At the r2SCAN+SOC level, SiSn (R3̄m) shows a density of states within about 0.2 eV of the Fermi level of 0.177 states/eV per atom.
At the rSCAN level, V₃W (Fm3̄m) shows a density of states within about 0.2 eV of the Fermi level of 1.334 states/eV per atom and a mean Fermi velocity of 4.440 10⁵ m/s.
At the OFR2 level, Ta2SnS4Se2 (P3m1) shows a density of states within about 0.2 eV of the Fermi level of 0.690 states/eV per atom.
According to HSE06, CrFeSe2 (P-4m2) (remark: not the ground state) has a density of states within about 0.2 eV of the Fermi level of 0.294 states/eV per atom, a spin polarisation near the Fermi level of -0.95 % and a largest spin moment on one atom of 3.110 μB.
At the rev-vdW-DF2 level, a (0001)-oriented film of Sc₂Ni₆Si (ca. 11 Å thick, in the ordered crystal's own setting) shows a density of states within about 0.2 eV of the Fermi level of 0.452 states/eV per atom.
According to PBEsol, PdCo₃ (P6₃/mmc) (magnetic configuration: parallel) has a density of states within about 0.2 eV of the Fermi level of 0.646 states/eV per atom, a spin polarisation near the Fermi level of -57.44 % and a largest spin moment on one atom of 1.830 μB.
At the AM05 level, Ti3Ru (Immm) shows a density of states within about 0.2 eV of the Fermi level of 1.123 states/eV per atom and a mean Fermi velocity of 2.601 10⁵ m/s.
At the PBEsol level, NiTi (P2₁/m) shows a density of states within about 0.2 eV of the Fermi level of 0.690 states/eV per atom and a mean Fermi velocity of 2.093 10⁵ m/s.
At the r2SCAN+rVV10 level, Ti₃Cr₂ (R3̄m) (constrained to the Ti₃Mo₂ lattice) shows a density of states within about 0.2 eV of the Fermi level of 0.785 states/eV per atom.
At the BEEF-vdW level, the (100) surface of Zr2TiGa2 (P4/mbm) (7.0 Å film) shows a density of states within about 0.2 eV of the Fermi level of 0.880 states/eV per atom, a spin polarisation near the Fermi level of 5.76 % and a largest spin moment on one atom of 0.968 μB.
According to HSE06, Ru2Co2CuAl5 (P4/mmm) (remark: doubtful) has a density of states within about 0.2 eV of the Fermi level of 0.187 states/eV per atom.
At the HISS+SOC level, ZnCuTeF (P4/nmm) shows a density of states within about 0.2 eV of the Fermi level of 0.188 states/eV per atom.
At the TASK level, BaMgAlSn₂ (I4̄m2) (shear strain of +2.25% between the [001] and [100] directions) shows a density of states within about 0.2 eV of the Fermi level of 0.346 states/eV per atom.
At the LDA level, the TiZn₃(0001) surface (P6₃/mmc) (4.3 Å thick) shows a density of states within about 0.2 eV of the Fermi level of 0.845 states/eV per atom.
At the LDA level, the Ti₂ZnN(001) surface (Cmcm) (6.2 Å thick) shows a density of states within about 0.2 eV of the Fermi level of 0.725 states/eV per atom.
According to PBEsol, Al5N3PAs (R3m) has a density of states within about 0.2 eV of the Fermi level of 0.172 states/eV per atom.